Computed values

| Formula | Space group | Functional | Result |
|---|---|---|---|
| trigonal Bi2 Ca1 O6 | P-31m | SCAN | cell volume V (9 atoms) 133.2 Å³ |
| monoclinic Cu1 O2 Pd1 | C2/m | r²SCAN | cell volume V (16 atoms) 204.6 Å³ |
| Gd2SiO5 | P21/c | r2SCAN+rVV10 | unit cell volume 409.9 Å³; number of atoms in the cell 32 |
| chalcopyrite CuFeS2 | - | r2SCANh | unit cell volume 292.0 Å³; number of atoms in the cell 16 |
| tetragonal ordered In0.2Ga0.8As | I-4m2 | r²SCAN | cell volume V 476.8 Å³; number of atoms in the cell 20 |
| monoclinic Li5 N1 | C2/m | r²SCAN | unit-cell volume (Z = 26) 2246 Å³; volume per atom 14.40 Å³ |
| Mg3SiO | Pm-3m | TPSS | conventional cell volume 74.59 Å³; number of formula units Z 1 |
| YSbF8 | P2/m | GGA-PBE | unit-cell volume (20 atoms) 455.0 Å³; volume per atom 22.75 Å³ |